Computed values

crystal  symmetry  functional  remark  result
Mg(IO3)2  P21  r2SCAN meta-GGA  signs depend on the cell's orientation  electro-optic coefficient r41 -0.76 pm/V; electro-optic coefficient r52 0.01 pm/V
OsSbP  P2₁/c, monoclinic  r2SCAN meta-GGA  -  magnetization M 0.00 μB/atom